DFT results

When Sb2Sc2SeS3Te2 (space group Cm) is calculated with r2SCAN+D3(BJ), the directionally averaged hole effective mass (harmonic mean) is 0.536 m_e, the Γ-point frequency of the computational cell's topmost phonon branch is 293.1 cm^-1 and the mixing enthalpy with respect to Cm SbScSe2Te and Cm SbScS2Te is 18.84 meV per atom.
When InScGaY2N5 (space group Cm) is calculated with r²SCAN (remark: doubtful), the directionally averaged hole effective mass (harmonic mean) is 3.636 m_e.